Computed values

Formula, Symmetry, Theory, Change of the mean refractive index with pressure [10⁻³ per GPa], Largest stress-optic coefficient [per TPa], Largest acousto-optic figure of merit for longitudinal sound [10⁻¹⁵ s³/kg], Largest Brillouin figure n⁷p²/ρv [10⁻⁹ m² s/kg]
Cs2Te3, Cmc21, r²SCAN+rVV10, 282.19, 312.2, 3193.53, 34492.5
brannerite-type cadmium metavanadate, -, r²SCAN+rVV10, 12.09, 18.98, 32.08, 1793
LiH, P63/mmc, r²SCAN+rVV10, 8.50, 19.7, 5.85, 765.9
SrAuSeF, Cmme, r²SCAN+rVV10, 17.99, 51.33, 150.15, 1838